Calculated properties

formula	symmetry	system	theory	ρ(300 K) [μΩ·cm]	experiment
LuCoC2 (lutetium cobalt carbide)	P4/nmm	-	DFT (PBEsol)	17.0	-
yttrium diboride (YB2)	P6/mmm	in the unit cell of ScB2	r2SCAN meta-GGA	16.3	unstrained YB2 (phase not stated): resistivity = 39 μΩ cm (298 K, probably sintered sample)
Pd	Fm-3m	+1.5% biaxial strain in the (001) plane	r2SCAN meta-GGA	9.9	unstrained Pd (Fm-3m): resistivity = 10.7 μΩ cm (291 K, conductivity)
Zr2Ga	I4/mcm	-	DFT (PBEsol)	38.1	-